First-principles data

Hf2TaC2 [C2/c] by r²SCAN => states at the Fermi level 0.32 per eV per atom
Pt8GaSi2 [C2/m] by r²SCAN => states at the Fermi level 0.37 per eV per atom
ZrCu2Al5 [I4/mmm] by r²SCAN => states at the Fermi level 0.24 per eV per atom
VMn2Al3 [P4mm] by r²SCAN => states at the Fermi level 0.39 per eV per atom
V2Mn3Ge2 [R3m] by r²SCAN => states at the Fermi level 0.60 per eV per atom
calcium monosilicide (CaSi) [Pnma] by r²SCAN => states at the Fermi level 0.33 per eV per atom
La6AgSi2 [Immm] by r²SCAN => states at the Fermi level 0.95 per eV per atom
Y3Zr7Ir4 [C2/m] by r²SCAN => states at the Fermi level 0.85 per eV per atom